Calculated properties

Within DFT (r2SCAN), Li₃Ti₆B₁₄ (space group R3̄m, rhombohedral) is found to have a volume of the unit cell (hexagonal axes) of 661.0 Å³ and a number of atoms in the cell of 69.

Mg2Cu (space group Fddd) was studied in DFT (r2SCAN), where its volume of the unit cell (Z = 16) equals 851.5 Å³ and its volume per atom equals 17.74 Å³.

ScNbB₄ (space group P6/mmm, hexagonal) was studied in DFT (r2SCAN), where its volume of the unit cell equals 57.12 Å³, its number of formula units Z equals 1 and its volume per atom equals 9.520 Å³.

In₃P₂As (space group P3m1, trigonal) was studied in DFT (LDA), where its volume of the unit cell (Z = 1) equals 152.5 Å³ and its volume per atom equals 25.42 Å³.

cubic SiP₂ was studied in optB86b-vdW, where its volume of the unit cell (12 atoms) equals 188.8 Å³.

Within hybrid DFT (HSE06), K₂AgSbO₄ (space group I4̄, tetragonal) is found to have a volume of the unit cell (16 atoms) of 299.8 Å³.

SnGe₄S₃Te₂ (space group R3m, rhombohedral) was studied in DFT (r2SCAN), where its volume of the unit cell (hexagonal axes, 30 atoms) equals 741.8 Å³.

AgHg₇Cd₁₆Se₁₆S₈ (space group P1, triclinic) was studied in r2SCAN+rVV10, where its volume of the unit cell equals 1309 Å³, its number of formula units Z equals 1 and its volume per atom equals 27.28 Å³.

BaMg₂Sb₂ (space group P3̄m1, trigonal) was studied in r2SCAN+rVV10, where its volume of the unit cell (5 atoms) equals 160.7 Å³ and its volume per atom equals 32.14 Å³.

Within DFT (r2SCAN), Ca₃S₂F₂ (space group R3̄m, rhombohedral) is found to have a volume of the unit cell (hexagonal axes) of 397.5 Å³ and a number of atoms in the cell of 21.

RbLiZnF₆ (space group P312, trigonal) was studied in HSE03, where its volume of the unit cell equals 143.6 Å³ and its number of formula units Z equals 1.

Within DFT (r2SCAN), Eu₂TiWO₆ (space group Fm3̄m, cubic) is found to have a volume of the unit cell (Z = 4) of 489.2 Å³.

Within EAM (force field), FeCo₂Ni (space group P4/mmm, tetragonal) is found to have a volume of the unit cell (4 atoms) of 44.81 Å³ and a volume per atom of 11.20 Å³.

BaYFe₄O₇ (space group P1, triclinic) was studied in PBE+U, where its volume of the unit cell (Z = 1) equals 187.2 Å³.

Within DFT (r2SCAN), K₃Tl₃Bi₂ (space group Cmcm, orthorhombic) is found to have a volume of the unit cell (Z = 4) of 1223 Å³.

Within DFT (PBEsol), TiPt₂Al (space group Fm3̄m, cubic) is found to have a volume of the unit cell (Z = 4) of 240.0 Å³.